monoclinic Li<sub>5</sub>NpO<sub>6</sub> in C2/m, monoclinic by r2SCAN shifted to the HSE06 gap -> refractive index n for 589 nm light polarised at 34° to the c axis 2.11, b-axis refractive index at 589 nm 2.13, principal refractive index at 589 nm (15° from a) 2.14
triclinic TlCaFe<sub>2</sub>Br<sub>8</sub> in P1, triclinic by r2SCAN+U+rVV10 shifted to the HSE06 gap -> b-axis refractive index at 589 nm 2.02, refractive index at 589 nm nearly parallel to a* 2.03, RI at 589 nm (close to the ab-plane normal) 2.10
monoclinic Zn<sub>2</sub>As<sub>2</sub>O<sub>7</sub> in C2/c, monoclinic by r2SCAN shifted to the HSE06 gap -> principal refractive index at 589 nm (28° from a) 1.78, refractive index n for 589 nm light polarised at 47° to the c axis 1.81, b-axis refractive index at 589 nm 1.82
rhombohedral Li<sub>7</sub>NbO<sub>6</sub> in R3, rhombohedral by r2SCAN shifted to the HSE06 gap -> real part of the refractive index at 589 nm with the electric field perpendicular to c 1.87, refractive index along the c axis at 589 nm 1.91